{"formula": "Cl6Cu2Te", "sg": "R-3", "case": "nanosheet, 1 layer", "xc": "SevenNet-0+D3(BJ) (machine-learned potential)", "cleaving energy [J/m2]": 0.25}
{"formula": "AgF12Ta2", "sg": "P-1", "case": "nanosheet, 1 layer", "xc": "rVV10", "cleaving energy [J/m2]": 0.25}
{"formula": "In8S3Se3Te2", "sg": "Cm", "case": "nanosheet, 2 layers", "xc": "r2SCAN+D3(BJ)", "cleaving energy [J/m2]": 0.27}
{"formula": "SrI2", "sg": "R-3m", "case": "sheet, 2 layers", "xc": "HSE06+D3", "cleaving energy [J/m2]": 0.11}
{"formula": "Mo2S10W3", "sg": "Cm", "case": "nanosheet, 1 layer", "xc": "r2SCAN+D3(BJ)", "cleaving energy [J/m2]": 0.45}
{"formula": "AsP3", "sg": "Pm", "case": "nanosheet, 1 layer", "xc": "r2SCAN+D3(BJ)", "cleaving energy [J/m2]": 0.23}
{"formula": "B2S2O9", "sg": "C2", "case": "sheet, 3 layers", "xc": "r2SCAN+D4", "cleaving energy [J/m2]": 0.21}
{"formula": "MoSe8Ti2Zr", "sg": "C2/m", "case": "nanosheet, 2 layers", "xc": "rVV10", "cleaving energy [J/m2]": 0.47}